We ran r2SCAN on a neutral Sr vacancy (V_Sr) in monoclinic Ga2SrO4 [P21/c, monoclinic] (Wyckoff position 4e at (0.2, 0.15, 0.2), Sr-rich limit) and found that its change of net moment is 0.0 μB.
We ran r2SCAN+U on a neutral Y vacancy (V_Y) in orthorhombic MoY2O5 [Pnma, orthorhombic] (Y-rich growth conditions) and found that its change of net moment is -3 μB.
When a neutral Mg vacancy (V_Mg) in tetragonal Mn2MgO4 [I41/amd, tetragonal] (Mg-rich growth conditions) is calculated with r2SCAN+U, the change of net moment is 2 μB.
When a neutral vanadium vacancy (Vac_V) in monoclinic V2O3 (V-rich growth conditions) is calculated with r2SCAN+U, the change of net moment is 1 μB.
We ran r2SCAN+rVV10 on a neutral Si vacancy (V_Si) in orthorhombic SiS [Cmc21, orthorhombic] (Si-rich growth conditions) and found that its change of net moment is 0.0 μB.
When a neutral Ba vacancy (V_Ba) in cubic Ba4SiP4 [P-43n, cubic] (Wyckoff position 8e at (0.15, 0.15, 0.15), Ba-rich limit) is calculated with r2SCAN+rVV10, the change of net moment is 0.0 μB.
When a neutral Sr vacancy (V_Sr) in rhombohedral BiSrBa3O6 [R-3, rhombohedral] (Sr-rich growth conditions) is calculated with r2SCAN, the change of net moment is 0.0 μB.
We ran r2SCAN on a neutral Te vacancy (V_Te) in carlfriesite (CaTe3O8) (Wyckoff position 8f (0.22, 0.09, 0.86), in the Te-rich limit) and found that its change of net moment is 0.0 μB.
We ran r2SCAN+U on a neutral O vacancy in Mn2Sc2O7 [Fd-3m] (site 48f at 0.34 0.12 0.12, O-rich) and found that its change of net moment is 2 μB.
When a neutral Fe vacancy (V_Fe) in triclinic Fe3Ca2O8 [P-1, triclinic] (Wyckoff 2i, x = 0.49, y = 0.29, z = 0.02, iron-rich growth) is calculated with r2SCAN+U, the change of net moment is 4 μB.
When a neutral Hg vacancy (V_Hg) in tetragonal CdHgMg2S4 [I-42m, tetragonal] (Hg-rich growth conditions) is calculated with r2SCAN, the change of net moment is 0.0 μB.